First-principles data

Li2SbAsO6 (space group R3) / SevenNet-l3i5 (machine-learned potential) / unit cell volume (hexagonal axes): 326.8 Å³ / number of formula units Z: 3
YPd2Sn2 (space group P4/nmm) / r²SCAN / unit cell volume: 216.1 Å³ / number of formula units Z: 2